| Formula | Symmetry | Theory | Remark | Result |
|---|---|---|---|---|
| Ni7Si | P-6m2, No. 187 | r2SCAN | another spin order may be lower | magnetic moment 3.68 μB/formula unit |
| K4NaCe3S8 | R-3m | r²SCAN+rVV10 | - | magnetic moment per formula unit 0.00 μB |
| FePt9Sn2 | P4/mmm, No. 123 | r2SCAN | - | total spin moment per formula unit 0.00 μB |
| SrNdGaO4 | Cmcm, No. 63 | r2SCAN | 4f moments left out | magnetic moment 0.00 μB/formula unit |